First-principles data

| compound | symmetry | system | method | remark | result |
|---|---|---|---|---|---|
| Ho<sub>3</sub>Ir | Pnma, #62 | - | r2SCAN meta-GGA | - | elastic constant (C11) 109 GPa; elastic constant (C12) 50.5 GPa; elastic constant (C13) 57.8 GPa; elastic constant (C22) 78.2 GPa; elastic constant (C23) 55.9 GPa; elastic constant (C33) 96.4 GPa |
| hexagonal NbSi<sub>2</sub>(10-11)/tetragonal InGaSb<sub>2</sub>(100) [zincblende (110)] interface | - | - | r²SCAN+rVV10 | this method failed a lab check: work of separation | work of separation 1.35 J/m² |
| Sn(100)/ScPO<sub>4</sub>(100) | - | - | r²SCAN+rVV10 with HSE06 band edges | - | electron barrier 2.13 eV |
| PtSiSb | Pbca, #61 | negative charge carriers (e⁻) | r²SCAN+SOC | The undoped crystal's own electrons and holes change the coefficient by 10 μV/K or more up to 10¹⁸ per cm³ at 300 K, up to 10²⁰ at 600 K and up to 10²⁰ at 900 K, and the second set's often at heavier doping and lower temperature too. Those values, of which some even have their sign reversed, hang on the gap, and on giving electrons and holes the same relaxation time. HSE06 gives these bands a gap of 0.40 eV | highest power factor over relaxation time (with a coefficient of at least 100 microvolt per K, 300 K) 5.5 ×10¹⁰ W/(m K² s); highest power factor over relaxation time (with a coefficient of at least 100 microvolt per K, 600 K) 23 ×10¹⁰ W/(m K² s) |